Simulation summary

Within r²SCAN, YScMg<sub>2</sub>Au<sub>4</sub> in R-3m is found to have an ε″ (interband, 3 eV) of 7.7 and an ε″ (interband, 5 eV) of 6.4. Within r²SCAN, Sc<sub>4</sub>Ru<sub>5</sub>Ga in P4/mmm is found to have an ε″ (interband, 3 eV) of 13 and an ε″ (interband, 5 eV) of 12. Within r²SCAN, SrPtAl<sub>2</sub> in Cmcm is found to have an ε″ (interband, 3 eV) of 7.4 and an ε″ (interband, 5 eV) of 5.0. Within r²SCAN, Y6PdSe2S3 in C2/m is found to have an ε″ (interband, 0.5 eV) of 55, an ε″ (interband, 0.75 eV) of 35, an ε″ (interband, 1 eV) of 27, an ε″ (interband, 1.25 eV) of 23, an ε″ (interband, 1.5 eV) of 14 and an ε″ (interband, 2 eV) of 6.5. Within r²SCAN+rVV10, Y4SnSbTe2 in P2/m is found to have an ε″ (interband, 3 eV) of 8.6 and an ε″ (interband, 5 eV) of 8.9. Within r²SCAN, SrAu<sub>5</sub>Al<sub>2</sub> in Immm is found to have an ε″ (interband, 0.5 eV) of 65, an ε″ (interband, 0.75 eV) of 55, an ε″ (interband, 1 eV) of 46, an ε″ (interband, 1.25 eV) of 35, an ε″ (interband, 1.5 eV) of 27 and an ε″ (interband, 2 eV) of 16. Within r²SCAN, Rh<sub>6</sub>Ga<sub>5</sub>Ge in Cmmm is found to have an ε″ (interband, 3 eV) of 13 and an ε″ (interband, 5 eV) of 5.2. Within r²SCAN, Zr<sub>6</sub>Ir<sub>5</sub>Pd in P2/m is found to have an ε″ (interband, 3 eV) of 12 and an ε″ (interband, 5 eV) of 13.